Simulation summary

TaVNbN3 (P3) was studied in PBE, where its unit cell volume (12 atoms) equals 131.4 Å³.
Within r2SCAN, Nb2RuIr3 (Cmmm) is found to have a unit cell volume of 181.7 Å³, a number of atoms in the cell of 12 and a volume per atom of 15.14 Å³.
Within r2SCAN, infinite-layer CaCuO2 is found to have a unit cell volume of 46.85 Å³ and a number of atoms in the cell of 4.
Within PBEsol, Mg24Pt16Zn9 (R3m) is found to have a unit cell volume (hexagonal axes, 147 atoms) of 2487 Å³.
Cu3Ni3Sn2 (Fmmm) was studied in PET-OMat-S (machine-learned potential), where its unit cell volume (Z = 4) equals 435.0 Å³ and its volume per atom equals 13.59 Å³.
Within SevenNet-l3i5+D3(BJ) (machine-learned potential), ordered Ga0.5Al0.5N (Cm) is found to have a unit cell volume of 262.6 Å³ and a number of atoms in the cell of 24.
Within PET-OMat-S (machine-learned potential), β-MoGe2 (I4/mmm) is found to have a unit cell volume of 92.29 Å³ and a number of formula units Z of 2.
Within PET-OMAD-S (machine-learned potential), Zr3TiTa4Si4 (Amm2) is found to have a unit cell volume (24 atoms) of 418.2 Å³.